Calculations on RbNaLi6Si2O8 (space group C2/m) with r2SCAN yield a C44 of 45.4 GPa, a C55 of 36.3 GPa, a C66 of 44.5 GPa, a C15 of 8.7 GPa, a C25 of 2.1 GPa and a C35 of -7.3 GPa.
With r2SCAN and r2SCAN+rVV10, we obtain for Ba3S4I2 (space group C2/c) an optical permittivity ε_opt of 4.45, an ionic dielectric constant ε_ion of 4.36, an index of refraction of 2.11, a double refraction of 0.103, a sub-bandgap reflectance of 0.127 and an electronic polarisability of 37.9 Å³ per formula unit.
Calculations on Na6SrF8 (space group R-3) with PET-MAD-S 1.6 (machine-learned potential) yield a lowest optical phonon frequency at Γ (imaginary shown as negative) of 95.54 cm⁻¹.
Calculations on Ni10ZrCa (space group Pmmm) with r2SCAN yield a theoretical band-gap energy of 0.00 eV.